| compound | symmetry | system | functional | remark | result |
|---|---|---|---|---|---|
| trigonal ordered Mg0.2Zn0.8O | P3m1, No. 156 | point defect N_O, site 1b at 1/3 2/3 0.42, in the growth that favours it most | r2SCAN with HSE06 band edges | - | formation energy E_f of the defect with charge +1 for a Fermi level at the top of the valence band 2.42 eV; formation energy E_f of the defect with charge 0 for a Fermi level at the top of the valence band 2.34 eV; formation energy E_f of the defect with charge -1 for a Fermi level at the top of the valence band 3.95 eV |
| chalcopyrite BeGeN2 | - | point defect Ge_i, in equilibrium with the phases into which the crystal would decompose | r2SCAN with HSE06 band edges | - | formation energy E_f of the defect with charge +2 for a Fermi level at the top of the valence band 4.09 eV; formation energy E_f of the defect with charge +1 for a Fermi level at the top of the valence band 7.86 eV; formation energy E_f of the defect with charge 0 for a Fermi level at the top of the valence band 10.65 eV; formation energy E_f of the defect with charge -1 for a Fermi level at the top of the valence band 14.32 eV |
| monoclinic ordered In1.75Ga0.25O3 | C2/c, No. 15 | point defect N_O, site 8f at 0.1 0.13 0.74, in the growth that favours it most | r2SCAN with HSE06 band edges | - | formation energy E_f of the defect with charge +3 for a Fermi level at the top of the valence band -0.82 eV; formation energy E_f of the defect with charge +2 for a Fermi level at the top of the valence band 0.33 eV; formation energy E_f of the defect with charge 0 for a Fermi level at the top of the valence band 2.90 eV; formation energy E_f of the defect with charge -1 for a Fermi level at the top of the valence band 4.81 eV |
| cubic ordered Ga0.875Al0.125As | F-43m, No. 216 | point defect As_Al, in the growth that favours it most | r2SCAN with HSE06 band edges | further charges may be stable | formation energy E_f of the defect with charge +2 for a Fermi level at the top of the valence band 0.38 eV; formation energy E_f of the defect with charge +1 for a Fermi level at the top of the valence band 0.75 eV; formation energy E_f of the defect with charge 0 for a Fermi level at the top of the valence band 1.58 eV |
| C9H5N3 | P21/c | Si on N's site, site 4e at 0.38 0.04 0.66, in equilibrium with the phases into which the crystal would decompose | r2SCAN+rVV10 with HSE06 band edges | - | formation energy E_f of the defect with charge +2 for a Fermi level at the top of the valence band 4.36 eV; formation energy E_f of the defect with charge +1 for a Fermi level at the top of the valence band 3.79 eV; formation energy E_f of the defect with charge 0 for a Fermi level at the top of the valence band 4.56 eV; formation energy E_f of the defect with charge -1 for a Fermi level at the top of the valence band 7.76 eV |
| orthorhombic Ga5As3Se3 | Pmm2, No. 25 | point defect As_i, in the growth that favours it most | r2SCAN+rVV10 with HSE06 band edges | further charges may be stable | formation energy E_f of the defect with charge +2 for a Fermi level at the top of the valence band 1.27 eV; formation energy E_f of the defect with charge +1 for a Fermi level at the top of the valence band 1.57 eV; formation energy E_f of the defect with charge 0 for a Fermi level at the top of the valence band 2.37 eV; formation energy E_f of the defect with charge -1 for a Fermi level at the top of the valence band 3.27 eV |
| alpha-Li5AlO4 | - | point defect Mg_Li, site 8c at 0.17 0.62 0.61, in the growth that favours it most | r2SCAN with HSE06 band edges | - | formation energy E_f of the defect with charge +1 for a Fermi level at the top of the valence band -3.58 eV |
| chalcopyrite ZnSnN2 | - | point defect N_Sn, in equilibrium with the phases into which the crystal would decompose | r2SCAN with HSE06 band edges | - | formation energy E_f of the defect with charge +1 for a Fermi level at the top of the valence band 5.34 eV |
| orthorhombic ordered MgGe0.5Si0.5N2 | Pmn21, No. 31 | point defect Si_Ge, in the growth that favours it most | r2SCAN with HSE06 band edges | - | formation energy E_f of the defect with charge 0 for a Fermi level at the top of the valence band 0.15 eV |
| CaSnO3 | Pnma | La on Ca's site, in the growth that favours it most | r2SCAN with HSE06 band edges | further charges may be stable | formation energy E_f of the defect with charge +1 for a Fermi level at the top of the valence band -3.10 eV; formation energy E_f of the defect with charge 0 for a Fermi level at the top of the valence band 1.07 eV |
| alpha-NbO2 | - | point defect V_O, site 16f at 0.12 0.01 0.26, in the growth that favours it most | r2SCAN with HSE06 band edges | further charges may be stable; The perfect crystal gains by a distortion that a defect or a carrier set off in another calculation, so it is probably unstable at 0 K, and these numbers are for the undistorted form | formation energy E_f of the defect with charge +2 for a Fermi level at the top of the valence band 0.65 eV; formation energy E_f of the defect with charge +1 for a Fermi level at the top of the valence band 1.15 eV; formation energy E_f of the defect with charge 0 for a Fermi level at the top of the valence band 2.02 eV |
| triclinic Ca4P6O19 | P-1, No. 2 | point defect V_Ca, site 2i at 0.19 0.01 0.63, in the growth that favours it most | r2SCAN with HSE06 band edges | further charges may be stable | formation energy E_f of the defect with charge 0 for a Fermi level at the top of the valence band 4.25 eV; formation energy E_f of the defect with charge -1 for a Fermi level at the top of the valence band 4.72 eV; formation energy E_f of the defect with charge -2 for a Fermi level at the top of the valence band 7.26 eV |
| trigonal ordered Mg0.2Zn0.8S | P3m1, No. 156 | point defect Zn_i, in the growth that favours it most | r2SCAN with HSE06 band edges | further charges may be stable | formation energy E_f of the defect with charge +1 for a Fermi level at the top of the valence band 0.81 eV; formation energy E_f of the defect with charge 0 for a Fermi level at the top of the valence band 2.84 eV |
| triclinic C22H8F8 | P-1, No. 2 | point defect S_F, site 2i at 0.49 0.99 0.35, in the growth that favours it most | r2SCAN+rVV10 with HSE06 band edges | further charges may be stable | formation energy E_f of the defect with charge -1 for a Fermi level at the top of the valence band 2.36 eV |
| Au2O3 | Fdd2 | F on O's site, site 8a at 0 0 0.06, in equilibrium with the phases into which the crystal would decompose | r2SCAN with HSE06 band edges | - | formation energy E_f of the defect with charge +1 for a Fermi level at the top of the valence band -0.82 eV; formation energy E_f of the defect with charge 0 for a Fermi level at the top of the valence band 0.70 eV; formation energy E_f of the defect with charge -1 for a Fermi level at the top of the valence band 2.76 eV |
| Cs2TeI6 | Fm-3m | Ba on Cs's site, in equilibrium with the phases into which the crystal would decompose | r2SCAN+rVV10 with HSE06 band edges | further charges may be stable | formation energy E_f of the defect with charge +1 for a Fermi level at the top of the valence band -0.10 eV; formation energy E_f of the defect with charge 0 for a Fermi level at the top of the valence band 1.34 eV; formation energy E_f of the defect with charge -1 for a Fermi level at the top of the valence band 3.60 eV |
| tetragonal ordered ZnGe0.5Si0.5P2 | I-4, No. 82 | point defect C_P, in the growth that favours it most | r2SCAN with HSE06 band edges | - | formation energy E_f of the defect with charge 0 for a Fermi level at the top of the valence band 2.69 eV; formation energy E_f of the defect with charge -1 for a Fermi level at the top of the valence band 2.73 eV |
| rhombohedral BiSiSe3 | R-3, No. 148 | point defect As_Se, in the growth that favours it most | r2SCAN+rVV10 with HSE06 band edges | - | formation energy E_f of the defect with charge +1 for a Fermi level at the top of the valence band 1.55 eV; formation energy E_f of the defect with charge 0 for a Fermi level at the top of the valence band 0.78 eV; formation energy E_f of the defect with charge -1 for a Fermi level at the top of the valence band 0.80 eV |
| chalcopyrite AgAlSe2 | I-42d, No. 122 | point defect Si_Al, in the growth that favours it most | r2SCAN with HSE06 band edges | - | formation energy E_f of the defect with charge +1 for a Fermi level at the top of the valence band -0.61 eV; formation energy E_f of the defect with charge 0 for a Fermi level at the top of the valence band 1.61 eV; formation energy E_f of the defect with charge -1 for a Fermi level at the top of the valence band 3.58 eV |
| monoclinic Mg2ZnTe3 | Cc, No. 9 | point defect Al_Mg, site 4a at 0 0.08 0, in the growth that favours it most | r2SCAN+rVV10 with HSE06 band edges | - | formation energy E_f of the defect with charge +1 for a Fermi level at the top of the valence band -1.27 eV; formation energy E_f of the defect with charge -1 for a Fermi level at the top of the valence band 3.73 eV |
| trigonal ordered W0.5Mo0.5S2 | P-3m1, No. 164 | point defect S_i, in the growth that favours it most | r2SCAN+rVV10 with HSE06 band edges | further charges may be stable | formation energy E_f of the defect with charge 0 for a Fermi level at the top of the valence band 2.65 eV; formation energy E_f of the defect with charge -1 for a Fermi level at the top of the valence band 4.82 eV; formation energy E_f of the defect with charge -2 for a Fermi level at the top of the valence band 5.72 eV |
| B1 PbTe | - | point defect Pb_Te, in the growth that favours it most | r2SCAN+rVV10 with HSE06 band edges | - | formation energy E_f of the defect with charge +4 for a Fermi level at the top of the valence band -0.26 eV; formation energy E_f of the defect with charge +3 for a Fermi level at the top of the valence band 0.50 eV; formation energy E_f of the defect with charge +2 for a Fermi level at the top of the valence band 1.06 eV; formation energy E_f of the defect with charge +1 for a Fermi level at the top of the valence band 1.13 eV; formation energy E_f of the defect with charge -1 for a Fermi level at the top of the valence band 1.95 eV; formation energy E_f of the defect with charge -2 for a Fermi level at the top of the valence band 2.43 eV |
| PbSb2O6-type CaSb2O6 | - | point defect Sb_Ca, in the growth that favours it most | r2SCAN with HSE06 band edges | - | formation energy E_f of the defect with charge +1 for a Fermi level at the top of the valence band -2.48 eV |
| monoclinic ICl3 | P21/c, No. 14 | point defect V_Cl, site 4e at 0.29 0.08 0.32, in equilibrium with the phases into which the crystal would decompose | r2SCAN+rVV10 with HSE06 band edges | - | formation energy E_f of the defect with charge +1 for a Fermi level at the top of the valence band 0.26 eV; formation energy E_f of the defect with charge 0 for a Fermi level at the top of the valence band 1.06 eV; formation energy E_f of the defect with charge -1 for a Fermi level at the top of the valence band 2.63 eV |
| tetragonal HgBeTe2 | I-42d, No. 122 | point defect Sm_Hg, in the growth that favours it most | r2SCAN+rVV10 with HSE06 band edges | further charges may be stable | formation energy E_f of the defect with charge +1 for a Fermi level at the top of the valence band 1.08 eV; formation energy E_f of the defect with charge -1 for a Fermi level at the top of the valence band 3.53 eV |
| monoclinic Pr2(HPO3)3·H2O | P21/c, No. 14 | point defect La_Pr, site 4e at 0.32 0.08 0.27, in equilibrium with the phases into which the crystal would decompose | r2SCAN with HSE06 band edges | further charges may be stable | formation energy E_f of the defect with charge 0 for a Fermi level at the top of the valence band 0.02 eV |
| monoclinic YOF | P21/c, No. 14 | point defect Mg_Y, in the growth that favours it most | r2SCAN with HSE06 band edges | - | formation energy E_f of the defect with charge 0 for a Fermi level at the top of the valence band 2.61 eV; formation energy E_f of the defect with charge -1 for a Fermi level at the top of the valence band 3.81 eV |
| monoclinic CaAl2SiO6 | Cc, No. 9 | point defect B_Si, in the growth that favours it most | r2SCAN with HSE06 band edges | - | formation energy E_f of the defect with charge +2 for a Fermi level at the top of the valence band 2.09 eV; formation energy E_f of the defect with charge +1 for a Fermi level at the top of the valence band 1.65 eV; formation energy E_f of the defect with charge 0 for a Fermi level at the top of the valence band 1.76 eV; formation energy E_f of the defect with charge -1 for a Fermi level at the top of the valence band 3.01 eV |
| orthorhombic ordered Mg0.5Zn0.5Se | Pmn21, No. 31 | point defect Li_Zn, in the growth that favours it most | r2SCAN+rVV10 with HSE06 band edges | further charges may be stable | formation energy E_f of the defect with charge 0 for a Fermi level at the top of the valence band 0.99 eV; formation energy E_f of the defect with charge -1 for a Fermi level at the top of the valence band 1.53 eV |
| kesterite-type Cu2ZnSnSe4 | - | point defect V_Se, in the growth that favours it most | r2SCAN with HSE06 band edges | further charges may be stable | formation energy E_f of the defect with charge 0 for a Fermi level at the top of the valence band 1.38 eV |
| CaBiO3 | P21/c | Bi vacancy, site 2a at 0 0 0, in equilibrium with the phases into which the crystal would decompose | r2SCAN with HSE06 band edges | further charges may be stable; The perfect crystal gains by a distortion that a defect or a carrier set off in another calculation, so it is probably unstable at 0 K, and these numbers are for the undistorted form | formation energy E_f of the defect with charge +3 for a Fermi level at the top of the valence band -0.62 eV; formation energy E_f of the defect with charge +1 for a Fermi level at the top of the valence band 0.53 eV; formation energy E_f of the defect with charge -1 for a Fermi level at the top of the valence band 1.93 eV |
| eulytite-type Bi4Ge3O12 | - | point defect Ge_i, in the growth that favours it most | r2SCAN with HSE06 band edges | - | formation energy E_f of the defect with charge +4 for a Fermi level at the top of the valence band -5.86 eV; formation energy E_f of the defect with charge +3 for a Fermi level at the top of the valence band -3.21 eV; formation energy E_f of the defect with charge +2 for a Fermi level at the top of the valence band -2.00 eV; formation energy E_f of the defect with charge +1 for a Fermi level at the top of the valence band 0.97 eV; formation energy E_f of the defect with charge 0 for a Fermi level at the top of the valence band 3.60 eV; formation energy E_f of the defect with charge -1 for a Fermi level at the top of the valence band 7.46 eV |